1. Ba4 Ca1 O15 Zr5 [P4/m]: r2SCAN in-plane (ab) electron effective mass 0.56 mₑ, electron effective mass me* along the c direction 0.58 mₑ
2. Ti5NbIr6 [Immm]: r2SCAN average net Bader charge per Ti atom 1.53 e, average net Bader charge per Nb atom 1.00 e, average net Bader charge per Ir atom -1.44 e
3. minrecordite CaZn(CO₃)₂, lanthanum substitutional on calcium: HSE06 (+1/-1) thermodynamic transition level above the valence band edge 5.26 eV, (+1/-1) thermodynamic transition level below the conduction band edge 0.92 eV
4. Fe2(O2)F5 [Imma]: r²SCAN+U width of the fully spin-polarized energy window below the VBM 1.11 eV, E_CBM(opposite spin) − E_CBM 0.18 eV
5. Cl5 Co1 Hg1 K1 [C2/c]: r²SCAN+U+rVV10 shifted to the HSE06 gap RI (long-wavelength limit) 1.83, high-frequency dielectric constant ε∞ 3.34, 589 nm refractive index 1.88, birefringence Δn at long wavelengths 0.075, birefringence at 589 nm 0.088, Abbe number (νd) 20
6. Y2Ni3IrGa4 [P-4m2]: r2SCAN interband ε2 at 0.5 eV 74, interband ε2 at 0.75 eV 45, interband ε2 at 1 eV 32, interband ε2 at 1.25 eV 24, interband ε2 at 1.5 eV 19, interband ε2 at 2 eV 16
7. Al6 Mn1 [Cmcm], germanium substitutional on manganese, 1 in 6: TPSS density of states N(E) averaged over approximately EF ± 0.4 eV 0.379 states/eV per atom
8. Bi6 O12 Ru1 [P1̄], O 1s core level, reference: IrO2, in space group 136: r2SCAN BE relative to EF 528.06 eV, core-level shift -1.94 eV, initial-state shift -2.06 eV, final-state contribution to the CLS 0.12 eV
9. Li2 Nb2 S1 Se3 [P3m1]: PBEsol calculated direct band gap 1.202 eV
10. In2 Pt1 Sr1 [Cmcm]: r2SCAN interband ε2 at 0.5 eV 56, interband ε2 at 0.75 eV 31, interband ε2 at 1 eV 28, interband ε2 at 1.25 eV 19, interband ε2 at 1.5 eV 22, interband ε2 at 2 eV 14
11. P63/mmc Ta2GaC(0001) on Pnma Sr2Ge(100): r²SCAN+rVV10 (remark: this method failed a lab check: work of separation) ideal work of separation 1.51 J m⁻²
12. Be4 Cs1 P3 [P4/mmm], +1% uniaxial strain along [100]: PBEsol (remark: doubtful) average high-frequency dielectric constant 8.731, static refractive index n(0) averaged over directions 2.955
13. MgCdTe2 [I-42d]: r²SCAN+rVV10 and r²SCAN k²_max (thickness-shear mode) 1.1 %, maximum clamped-film piezoelectric constant e31,f 0.13 C/m2, maximum energy harvesting figure of merit 0.2 GPa
14. CuV2Te2O10 [P-1]: r²SCAN+U E above hull 0.0 meV per atom, mass density 5.39 g/cm^3, ΔEf with SOC -1.651 eV atom⁻¹
15. Ni4 P4 V5 [I4/m]: r2SCAN (remark: metallic, and in good metals electrons carry most of the heat) Pugh's ductility index (B/G) 1.96, longitudinal wave velocity 7.53 km s⁻¹, transverse elastic wave velocity vt 4.15 km s⁻¹, average speed of sound 4.62 km s⁻¹, Debye temp. 607 K, κ_min 1.7 W/m-K
16. Au1 Bi1 O2 [P2₁/m]: r²SCAN+rVV10 frequency of the highest phonon mode 655 cm⁻¹, highest zone-centre LO frequency 655 cm⁻¹, first moment of the normalized phonon density of states 249 cm⁻¹, equivalent Debye temperature for the first phonon frequency moment 478 K, widest gap in the phonon density of states 65 cm⁻¹, zero-point energy 46.3 meV per atom